Calculations on F6FeRb3 in Fm-3m with HSE yield a calculated band-gap energy of 5.40 eV.
With HSE, we obtain for CrCu3Se4 in I-42m a calculated band-gap energy of 0.00 eV.
With mBJ, we obtain for Ag2GaInSe3Te in P1 a calculated band-gap energy of 1.21 eV.
Calculations on BiCl6MnRb in P312 (on the lattice of CsMnBiCl6) with r2SCAN0 yield a calculated band-gap energy of 5.72 eV.